Computed values

formula & space group & functional & remark & result \\
\hline
InMo3S3 & P63/m, no. 176 & r2SCAN meta-GGA & - & conventional cell volume (14 atoms) 291.6 Å³; volume per atom 20.83 Å³ \\
TiTaC & R3m & GGA-PBEsol & - & conventional cell volume (hexagonal axes) 119.4 Å³; number of formula units Z 3 \\
AlAsInSb & R3m, no. 160 & PET-OMAD-S (machine-learned potential) & - & conventional cell volume (hexagonal axes) 343.0 Å³; number of atoms in the cell 12 \\
Ce2O3 & P-3m1 & HSEsol & - & conventional cell volume (5 atoms) 76.60 Å³ \\
NaZn2AlSeS3 & Cm & DFT-LDA & - & conventional cell volume 334.7 Å³; number of atoms in the cell 16 \\
chalcopyrite As2SnZn & - & HSE12s & - & conventional cell volume (Z = 4) 405.4 Å³; volume per atom 25.34 Å³ \\
Ca2CuGe2Ni & P-4m2, no. 115 & r2SCAN meta-GGA & - & conventional cell volume (6 atoms) 116.7 Å³ \\
HfOY3 & Pm-3m, no. 221 & GGA-PBEsol & - & conventional cell volume (5 atoms) 107.5 Å³; volume per atom 21.49 Å³ \\
Sb2SiV4 & I4/mcm, no. 140 & r2SCAN meta-GGA & - & conventional cell volume (28 atoms) 474.0 Å³; volume per atom 16.93 Å³ \\
La3MgZn2 & P4/mmm, no. 123 & r2SCAN meta-GGA & - & conventional cell volume (6 atoms) 168.3 Å³ \\
MgCd3Po4 & P-43m & PET-MAD-S 1.6+D3(BJ) (machine-learned potential) & - & conventional cell volume 296.1 Å³; number of atoms in the cell 8 \\
W3Re & Immm & MACE-MPA-0 (machine-learned potential) & - & conventional cell volume (Z = 2) 125.6 Å³; volume per atom 15.70 Å³ \\
AlGa3S3Se & P3m1, no. 156 & PBE+D3(BJ) & - & conventional cell volume (8 atoms) 179.8 Å³ \\
TaOsSb & F-43m & PET-MAD-S 1.6+D3(BJ) (machine-learned potential) & - & conventional cell volume 234.0 Å³; number of atoms in the cell 12; volume per atom 19.50 Å³ \\
HfSe4Zr & P-3m1, no. 164 & DFT-LDA & - & conventional cell volume 279.3 Å³; number of formula units Z 2 \\
LiYRh4 & F-43m & r2SCAN meta-GGA & - & conventional cell volume 395.8 Å³; number of atoms in the cell 24 \\
V2SeS & C2/m & DFT-LDA & - & conventional cell volume (16 atoms) 219.5 Å³ \\
MoNbAlC & P-6m2 & SevenNet-l3i5 (machine-learned potential) & - & conventional cell volume (Z = 2) 114.2 Å³ \\
ScNbO4 & P-4m2 & PET-MAD-S 1.6 (machine-learned potential) & - & conventional cell volume (6 atoms) 63.23 Å³; volume per atom 10.54 Å³ \\
Al4EuIrSi2 & P4/mmm, no. 123 & r2SCAN meta-GGA & - & conventional cell volume (8 atoms) 144.6 Å³ \\
GeNbTi & I4/mmm, no. 139 & OFR2 & - & conventional cell volume 200.2 Å³; number of atoms in the cell 12 \\
Hf4VZn3 & P4/mmm, no. 123 & r2SCAN meta-GGA & - & conventional cell volume (8 atoms) 143.6 Å³ \\
NbV5 & P-3m1, no. 164 & GGA-PBEsol & - & conventional cell volume 82.45 Å³; number of formula units Z 1 \\
HfS6Sn2 & P-31m, no. 162 & r2SCAN+rVV10 & - & conventional cell volume 208.7 Å³; number of atoms in the cell 9 \\
TaWMo2P4 & P3m1 & PET-MAD-S 1.6 (machine-learned potential) & doubtful: it relaxed to a cell whose proportions differ from the given one's by over 8% & conventional cell volume (8 atoms) 136.8 Å³ \\
D022 TiAl3 & I4/mmm & rev-vdW-DF2 & - & conventional cell volume 126.9 Å³; number of formula units Z 2 \\
MnP-type NiSi & - & PET-OMat-S (machine-learned potential) & - & conventional cell volume (Z = 4) 96.93 Å³; volume per atom 12.12 Å³ \\
K2O6TaZr & Fm-3m, no. 225 & DFT-LDA & - & conventional cell volume (Z = 4) 531.0 Å³ \\
Ba3Ge3Zn & C2/m, no. 12 & r2SCAN meta-GGA & - & conventional cell volume 833.8 Å³; number of atoms in the cell 28 \\
InIr2Sn & P4/mmm, no. 123 & BEEF-vdW & - & conventional cell volume 70.59 Å³; number of atoms in the cell 4 \\
CaBi3 & Pm-3m & GGA-PBEsol & - & conventional cell volume (Z = 1) 118.8 Å³ \\
AlPtTa & I4mm, no. 107 & SOGGA & - & conventional cell volume (Z = 2) 91.43 Å³; volume per atom 15.24 Å³ \\